DFT results

Task: estimate the HSE06 result for holes in Cs2NaErF6 in Fm-3m (remark: The holes are so heavy that they may hop rather than move in bands, which the calculation assumes).
Answer: maximum S²σ/τ at 300 K 21 ×10¹⁰ W/(m K² s), maximum S²σ/τ at 600 K 24 ×10¹⁰ W/(m K² s) and maximum S²σ/τ at 900 K 24 ×10¹⁰ W/(m K² s)

Task: estimate the r²SCAN with spin–orbit coupling result for electrons in K2PbP4O12 in I-4.
Answer: maximum S²σ/τ at 300 K 4.5 ×10¹⁰ W/(m K² s), maximum S²σ/τ at 600 K 7.1 ×10¹⁰ W/(m K² s) and maximum S²σ/τ at 900 K 7.2 ×10¹⁰ W/(m K² s)

Q: What does r²SCAN with spin–orbit coupling give for holes in ZnInGaTe4 in I-4?
A: The maximum power factor divided by relaxation time at 300 K with a Seebeck coefficient magnitude of at least 100 μV/K is 6.2 ×10¹⁰ W/(m K² s).

Q: What does HSE06 with spin–orbit coupling give for holes in Rb2HgSnTe4 in I-42m?
A: The maximum S²σ/τ at 300 K is 7.9 ×10¹⁰ W/(m K² s), the maximum S²σ/τ at 600 K is 20 ×10¹⁰ W/(m K² s) and the maximum S²σ/τ at 900 K is 29 ×10¹⁰ W/(m K² s).

Task: estimate the HSE06 with spin–orbit coupling result for electron carriers in AuLaO3 in Pbcm.
Answer: maximum S²σ/τ at 300 K 11 ×10¹⁰ W/(m K² s), maximum S²σ/τ at 600 K 19 ×10¹⁰ W/(m K² s) and maximum S²σ/τ at 900 K 29 ×10¹⁰ W/(m K² s)

Task: estimate the r²SCAN with spin–orbit coupling result for electron carriers in SnZrBa2O6 in Fm-3m.
Answer: maximum power factor divided by relaxation time at 600 K with a Seebeck coefficient magnitude of at least 100 μV/K 27 ×10¹⁰ W/(m K² s)

Task: estimate the r²SCAN with spin–orbit coupling result for p-type carriers in Be2Y2GeO7 in P-421m (remark: The holes are so heavy that they may hop rather than move in bands, which the calculation assumes).
Answer: maximum S²σ/τ at 300 K 18 ×10¹⁰ W/(m K² s), maximum S²σ/τ at 600 K 19 ×10¹⁰ W/(m K² s) and maximum S²σ/τ at 900 K 18 ×10¹⁰ W/(m K² s)

Task: estimate the r²SCAN with spin–orbit coupling result for electrons in Ag2MgGeTe4 in I-42m (remark: The undoped crystal's own electrons and holes change the coefficient by 10 μV/K or more up to 10¹⁹ per cm³ at 600 K and up to 10²⁰ at 900 K, and the second set's often at heavier doping and lower temperature too. Those values hang on the gap, and on giving electrons and holes the same relaxation time. r2SCAN usually makes a gap too narrow. HSE06 gives these bands a gap of 0.60 eV).
Answer: maximum power factor divided by relaxation time at 300 K with a Seebeck coefficient magnitude of at least 100 μV/K 4.9 ×10¹⁰ W/(m K² s)

Task: estimate the r²SCAN with spin–orbit coupling result for p-type carriers in HfSc2Ag2S6 in P-31m (remark: The undoped crystal's own electrons and holes change the coefficient by 10 μV/K or more up to 10¹⁸ per cm³ at 900 K, and the second set's often at heavier doping and lower temperature too. Those values hang on the gap, and on giving electrons and holes the same relaxation time. r2SCAN usually makes a gap too narrow. HSE06 gives these bands a gap of 1.82 eV).
Answer: maximum S²σ/τ at 300 K 31 ×10¹⁰ W/(m K² s), maximum S²σ/τ at 600 K 59 ×10¹⁰ W/(m K² s) and maximum S²σ/τ at 900 K 85 ×10¹⁰ W/(m K² s)

Q: What does HSE06 with spin–orbit coupling give for p-type carriers in Hg2AgBSe4 in I-4?
A: The maximum S²σ/τ at 300 K is 20 ×10¹⁰ W/(m K² s), the maximum S²σ/τ at 600 K is 49 ×10¹⁰ W/(m K² s) and the maximum S²σ/τ at 900 K is 67 ×10¹⁰ W/(m K² s).

Task: estimate the r²SCAN with spin–orbit coupling result for electron carriers in AuCuTeSe3 in P21/m (remark: The undoped crystal's own electrons and holes change the coefficient by 10 μV/K or more up to 10¹⁹ per cm³ at 300 K, up to 10²⁰ at 600 K and up to 10²⁰ at 900 K, and the second set's often at heavier doping and lower temperature too. Those values hang on the gap, and on giving electrons and holes the same relaxation time. r2SCAN usually makes a gap too narrow. HSE06 gives these bands a gap of 0.37 eV).
Answer: maximum S²σ/τ at 300 K 4.1 ×10¹⁰ W/(m K² s)

Q: What does HSE06 with spin–orbit coupling give for holes in LaInWO6 in P-31c (remark: The holes are so heavy that they may hop rather than move in bands, which the calculation assumes)?
A: The maximum S²σ/τ at 300 K is 14 ×10¹⁰ W/(m K² s), the maximum S²σ/τ at 600 K is 18 ×10¹⁰ W/(m K² s) and the maximum S²σ/τ at 900 K is 18 ×10¹⁰ W/(m K² s).

Q: What does r²SCAN with spin–orbit coupling give for electron carriers in RhAlF6 in R-3 (remark: The electrons are so heavy that they may hop rather than move in bands, which the calculation assumes)?
A: The maximum S²σ/τ at 300 K is 17 ×10¹⁰ W/(m K² s), the maximum S²σ/τ at 600 K is 18 ×10¹⁰ W/(m K² s) and the maximum S²σ/τ at 900 K is 15 ×10¹⁰ W/(m K² s).

Q: What does r²SCAN with spin–orbit coupling give for p-type carriers in AuLaGe in P63mc (remark: The undoped crystal's own electrons and holes change the coefficient by 10 μV/K or more up to 10²⁰ per cm³ at 300 K, up to 10²⁰ at 600 K and up to 10²¹ at 900 K, and the second set's often at heavier doping and lower temperature too. Those values, of which some even have their sign reversed, hang on the overlap, and on giving electrons and holes the same relaxation time. r2SCAN can close a real gap)?
A: The maximum S²σ/τ at 300 K is 0.95 ×10¹⁰ W/(m K² s) and the maximum S²σ/τ at 900 K is 3.5 ×10¹⁰ W/(m K² s).

Q: What does HSE06 with spin–orbit coupling give for electron carriers in hexagonal sodium antimonide in P63/mmc?
A: The maximum S²σ/τ at 300 K is 1.3 ×10¹⁰ W/(m K² s), the maximum S²σ/τ at 600 K is 3.5 ×10¹⁰ W/(m K² s) and the maximum S²σ/τ at 900 K is 6.4 ×10¹⁰ W/(m K² s).

Q: What does HSE06 with spin–orbit coupling give for electron carriers in HgLiPO4 in P-421m?
A: The maximum S²σ/τ at 300 K is 2.9 ×10¹⁰ W/(m K² s), the maximum S²σ/τ at 600 K is 8.0 ×10¹⁰ W/(m K² s) and the maximum S²σ/τ at 900 K is 14 ×10¹⁰ W/(m K² s).

Q: What does HSE06 with spin–orbit coupling give for p-type carriers in Sn2RuNiTa2 in I-42d?
A: The maximum S²σ/τ at 300 K is 16 ×10¹⁰ W/(m K² s), the maximum S²σ/τ at 600 K is 40 ×10¹⁰ W/(m K² s) and the maximum S²σ/τ at 900 K is 56 ×10¹⁰ W/(m K² s).

Task: estimate the r²SCAN with spin–orbit coupling result for p-type carriers in SnAgTm in P63mc (remark: The undoped crystal's own electrons and holes change the coefficient by 10 μV/K or more up to 10²⁰ per cm³ at 300 K, up to 10²¹ at 600 K and up to 10²¹ at 900 K, and the second set's often at heavier doping and lower temperature too. Those values, of which some even have their sign reversed, hang on the overlap, and on giving electrons and holes the same relaxation time. r2SCAN can close a real gap. In the DFT code and without spin-orbit coupling, HSE06 gives these bands no gap).
Answer: maximum S²σ/τ at 300 K 0.18 ×10¹⁰ W/(m K² s), maximum S²σ/τ at 600 K 0.43 ×10¹⁰ W/(m K² s) and maximum S²σ/τ at 900 K 0.83 ×10¹⁰ W/(m K² s)

Task: estimate the r²SCAN with spin–orbit coupling result for holes in BaTeF6 in Fdd2 (remark: The holes are so heavy that they may hop rather than move in bands, which the calculation assumes).
Answer: maximum S²σ/τ at 300 K 5.7 ×10¹⁰ W/(m K² s), maximum S²σ/τ at 600 K 5.3 ×10¹⁰ W/(m K² s) and maximum S²σ/τ at 900 K 4.8 ×10¹⁰ W/(m K² s)

Q: What does HSE06 with spin–orbit coupling give for electron carriers in Sr3LiSbO6 in R-3c?
A: The maximum S²σ/τ at 300 K is 2.6 ×10¹⁰ W/(m K² s), the maximum S²σ/τ at 600 K is 7.3 ×10¹⁰ W/(m K² s) and the maximum S²σ/τ at 900 K is 13 ×10¹⁰ W/(m K² s).

Task: estimate the r²SCAN with spin–orbit coupling result for electron carriers in Rh3YSi2 in P6/mmm (remark: The undoped crystal's own electrons and holes change the coefficient by 10 μV/K or more up to 10²¹ per cm³ at 300 K, up to 10²¹ at 600 K and up to 10²¹ at 900 K, and the second set's often at heavier doping and lower temperature too. Those values hang on the overlap, and on giving electrons and holes the same relaxation time. HSE06 gives these bands no gap).
Answer: maximum S²σ/τ at 300 K 1.6 ×10¹⁰ W/(m K² s), maximum S²σ/τ at 600 K 3.7 ×10¹⁰ W/(m K² s) and maximum S²σ/τ at 900 K 4.8 ×10¹⁰ W/(m K² s)

Q: What does HSE06 with spin–orbit coupling give for holes in RbYTe2 in P63/mmc?
A: The maximum S²σ/τ at 300 K is 5.8 ×10¹⁰ W/(m K² s), the maximum S²σ/τ at 600 K is 11 ×10¹⁰ W/(m K² s) and the maximum S²σ/τ at 900 K is 16 ×10¹⁰ W/(m K² s).

Q: What does HSE06 with spin–orbit coupling give for electron carriers in ScSb3S6 in P21/m?
A: The maximum S²σ/τ at 300 K is 5.6 ×10¹⁰ W/(m K² s), the maximum S²σ/τ at 600 K is 10 ×10¹⁰ W/(m K² s) and the maximum S²σ/τ at 900 K is 15 ×10¹⁰ W/(m K² s).

Q: What does HSE06 with spin–orbit coupling give for electron carriers in YSO in Pnma?
A: The maximum power factor divided by relaxation time at 300 K with a Seebeck coefficient magnitude of at least 100 μV/K is 2.9 ×10¹⁰ W/(m K² s).